Calculated properties

| crystal | space group | method | shear modulus G [GPa] | Young's modulus E [GPa] | transverse contraction ratio | mass density [g/cm^3] | incompressibility K [GPa] | universal anisotropy |
|---|---|---|---|---|---|---|---|---|
| Sc2TiTe4 | C2/m, No. 12 | r2SCAN+rVV10 | 32.1 | 79.0 | 0.23 | 5.58 | 48.9 | 0.31 |